[r2SCAN] O22Sn8Zr3 (C2/m, #12): magnetic moment = 0.00 μB per formula unit
[PBE] Ni4P (Cmcm, #63): net moment per formula unit = 0.00 μB
[r2SCAN] CoH6Hf (C2/m, #12): net magnetic moment = 0.00 μB/formula unit
[r2SCAN] GeNaNbO5 (C2/c, #15): net magnetic moment per formula unit = 0.00 μB